First-principles data

Na2HfSi2O7 (P-1, No. 2) by r2SCAN meta-GGA → electron band mass 0.51 mₑ
ordered Na0.75Li0.25HS (P1, No. 1) by r2SCAN meta-GGA → electron band mass 0.46 mₑ
CaAl2Se4 (I422) by r2SCAN+rVV10 → electron band mass 0.43 mₑ
CsTlTaSI5 (Imm2, No. 44) by rMS-RPBEl (remark: doubtful: it relaxed to a cell whose proportions differ from the given one's by over 8%) → electron band mass 1.60 mₑ
CuSb(PO4)2 (P21/m, No. 11) by r2SCAN meta-GGA → electron band mass 0.94 mₑ
KGaSe2 (C2/c, No. 15) by DFT-LDA (remark: doubtful: it relaxed to a cell whose proportions differ from the given one's by over 8%) → electron band mass 0.66 mₑ
ordered Sc2Si0.5Ge1.5O7 (R-3m, No. 166) by r2SCAN meta-GGA (remark: doubtful) → electron band mass 1.89 mₑ
mercury pyroantimonate (Fd-3m, No. 227) by r2SCAN meta-GGA → electron band mass 0.18 mₑ
MgSn(SO4)2 (C2/m, No. 12) by r2SCAN meta-GGA → electron band mass 1.50 mₑ
C6H4N3NaO3S (P21/c, No. 14) by r2SCAN+rVV10 → electron band mass 6.20 mₑ
MgPbSe2 (Pmn21, No. 31) by SCAN+rVV10 → electron band mass 0.45 mₑ
In3GaAl3P7 (R3m, No. 160), +2% (0001) biaxial strain by DFT (PBEsol) → electron band mass 0.13 mₑ
COSe (R3m, No. 160) by rVV10 (remark: doubtful) → electron band mass 1.27 mₑ
Tl3Pr2AcS6 (C2/m, No. 12) by r2SCAN+rVV10 → electron band mass 0.97 mₑ
FeSe4O10 (Pnc2) by r2SCAN+U → electron band mass 2.50 mₑ
LiAgC2 (P-6m2, No. 187), -3% (0001) biaxial strain by HSE12 → electron band mass 0.33 mₑ